Computed values

Q: What does r²SCAN give for ordered CrTi2Ta0.5Nb0.5N4 [#12]?
A: The mean distance from Nb to its 6 nearest neighbours is 2.173 Å and the mean distance from Ta to its 6 nearest neighbours is 2.150 Å.